Calculated properties

compound; functional; centroid of the occupied Rb p-projected density of states [eV]; E_min(F p band) − E_max(Rb p band) [eV]
elpasolite Rb₂KScF₆; r²SCAN; -7.17; 5.54